Computed values

Calculations on Ti2FeBe intermetallic [Fm-3m] with DFT-PBE yield an energy of formation of -0.2 eV per atom. Calculations on wurtzite ZnTe [P63mc] with DFT (LDA) yield an energy of formation of -0.4 eV per atom. When ZnTe (F-43m) is measured, the formation enthalpy is -30 kcal/mol (298 K). Calculations on cesium thallium beryllium iodide (Cs2TlBeI5) [I4/mcm] with r²SCAN+rVV10 yield an energy of formation of -1.2 eV per atom. Calculations on lithium beryllium hydride (Li2BeH4) [Fd-3m] with DFT-PBE yield an energy of formation of -0.2 eV per atom.